1. TiCo [Pm-3m]: vdW-DF-cx volume of the unit cell (2 atoms) 25.59 Å³
2. Sr<sub>2</sub>LaYO<sub>8</sub> [Cm]: optB88-vdW cell volume (24 atoms) 372.7 Å³